DFT results

At the PBEsol+U+D3(BJ) level, LiSr2AuO4 (P4/mmm) shows a hole mass (harmonic mean over directions) of 1.316 m_e.
According to r²SCAN+U, triclinic Fe10O11 (#2) has a nearest neighbours (Fe–O) of 1.98 Å.